Calculated properties

## hexagonal yttrium manganite (#185), T = 600 K
r2SCAN+U results
frequency below which phonons contribute 50% of κ_L in 100 nm grains: 75 cm^-1
frequency below which phonons contribute 90% of κ_L in 100 nm grains: 216 cm^-1

## Y3AlVS7 (P63), at 600 K
r2SCAN results
frequency below which phonons contribute 50% of κ_L in 100 nm grains: 50 cm^-1
frequency below which phonons contribute 90% of κ_L in 100 nm grains: 155 cm^-1

## K4BeAs2 (#166), T = 300 K
r2SCAN+rVV10 results
frequency below which phonons contribute 50% of κ_L in 100 nm grains: 41 cm^-1
frequency below which phonons contribute 90% of κ_L in 100 nm grains: 89 cm^-1

## Rb2SnSi3O9 (#176), T = 300 K
r2SCAN results
frequency below which phonons contribute 50% of κ_L in 100 nm grains: 61 cm^-1
frequency below which phonons contribute 90% of κ_L in 100 nm grains: 280 cm^-1

## lithium indium molybdate (#15), T = 300 K
r2SCAN results
frequency below which phonons contribute 50% of κ_L in 100 nm grains: 80 cm^-1
frequency below which phonons contribute 90% of κ_L in 100 nm grains: 314 cm^-1

## Hg2ZnS3 (#36), T = 300 K
r2SCAN results
frequency below which phonons contribute 50% of κ_L in 100 nm grains: 29 cm^-1
frequency below which phonons contribute 90% of κ_L in 100 nm grains: 113 cm^-1

## Mg2GaVO6 (#146), T = 600 K
r2SCAN results
frequency below which phonons contribute 50% of κ_L in 100 nm grains: 84 cm^-1
frequency below which phonons contribute 90% of κ_L in 100 nm grains: 360 cm^-1

## Ba2CdBr6 (P21/c), at 300 K
r2SCAN+rVV10 results
frequency below which phonons contribute 50% of κ_L in 100 nm grains: 24 cm^-1
frequency below which phonons contribute 90% of κ_L in 100 nm grains: 83 cm^-1

## ordered Sr0.8Ca0.2S (#139), T = 300 K
r2SCAN+rVV10 results
frequency below which phonons contribute 50% of κ_L in 100 nm grains: 86 cm^-1
frequency below which phonons contribute 90% of κ_L in 100 nm grains: 148 cm^-1

## Li3TaO4 (P2/c), at 300 K
r2SCAN results
frequency below which phonons contribute 50% of κ_L in 100 nm grains: 62 cm^-1
frequency below which phonons contribute 90% of κ_L in 100 nm grains: 209 cm^-1

## ordered AgAlSe0.5S1.5 (#5), T = 300 K
r2SCAN results
frequency below which phonons contribute 50% of κ_L in 100 nm grains: 44 cm^-1
frequency below which phonons contribute 90% of κ_L in 100 nm grains: 301 cm^-1

## EuZrS3 (#62), T = 300 K
r2SCAN results
frequency below which phonons contribute 50% of κ_L in 100 nm grains: 67 cm^-1
frequency below which phonons contribute 90% of κ_L in 100 nm grains: 193 cm^-1